{"compound": "CuAs₂O₆", "space_group": "C2/m", "system": "calculated at 300 K", "method": "DFT (r2SCAN)", "lattice thermal conductivity (κl) along [100] [W/(m·K)]": 19, "b-direction phonon thermal conductivity kph [W/(m·K)]": 18, "phonon thermal conductivity parallel to c [W/(m·K)]": 9.0}
{"compound": "Al₂AmS₄", "space_group": "Cccm", "method": "DFT (r2SCAN)", "avg. Bader charge (Al) [e]": 2.35, "avg. Bader charge (Am) [e]": 1.51, "avg. Bader charge (S) [e]": -1.55}
{"compound": "K₂LiAlH₆", "space_group": "R3̄m", "system": "K_Li defect", "method": "hybrid DFT (HSE06)", "transition level ε(+2/0) measured from the VBM [eV]": 0.94, "transition level ε(+2/0) measured down from the CBM [eV]": 2.74}
{"compound": "CsBi₄Te₆", "space_group": "C2/m", "method": "r2SCAN+rVV10", "avg. Bader charge (Cs) [e]": 0.79, "avg. Bader charge (Bi) [e]": 0.71, "avg. Bader charge (Te) [e]": -0.60}
{"compound": "Y₃Mg₃Cu₂Ag", "space_group": "P6̄2m", "method": "DFT (r2SCAN)", "Y 4d electron count per atom (filled states)": 2.3, "mean energy of the filled yttrium 4d states measured from the Fermi level [eV]": -1.57, "Cu 3d electron count per atom (filled states)": 9.7, "mean energy of the filled copper 3d states measured from the Fermi level [eV]": -3.12, "Ag 4d electron count per atom (filled states)": 9.8, "mean energy of the filled silver 4d states measured from the Fermi level [eV]": -5.52}
{"compound": "amorphous indium zinc germanium oxide (In₀.₃₆Zn₀.₃₅Ge₀.₂₉O₁.₄₇)", "method": "DFT (r2SCAN)", "remark": "a learned potential made the glass", "static relative permittivity εr": 13.151}
{"compound": "V₅Fe₆Ga", "space_group": "Immm", "method": "DFT (r2SCAN)", "formation enthalpy [eV/atom]": -0.08}
{"compound": "I41/amd TaBO4(110) on I-42d AgGaSe2(110)", "method": "r2SCAN+rVV10 with HSE06 band edges", "VBO (TaBO₄ relative to AgGaSe₂) [eV]": -3.32, "CBO (TaBO₄ relative to AgGaSe₂) [eV]": 0.581}
{"compound": "Zr₃O₃N₂", "space_group": "Cmcm", "system": "Cl_O defect, 8f (0, 0.04, 0.12), growth conditions giving the lowest defect formation energy", "method": "r2SCAN with HSE06 band edges", "formation energy for EF in the middle of the band gap [eV]": 0.93}
{"compound": "RuIrO₄", "space_group": "Cmmm", "method": "DFT (r2SCAN)", "bandgap calculated with spin–orbit coupling (SOC) [eV]": 0.00}
{"compound": "Zr4IrC2", "space_group": "Cmcm", "method": "DFT (r2SCAN)", "stiffness coefficient c44 [GPa]": 92.5, "stiffness coefficient c55 [GPa]": 110, "stiffness coefficient c66 [GPa]": 128}
{"compound": "FrSb₂S₄", "space_group": "P1̄", "method": "r2SCAN+rVV10", "Vzz(Fr) [×10²¹ V/m²]": -11.6, "ηQ(Fr)": 0.16}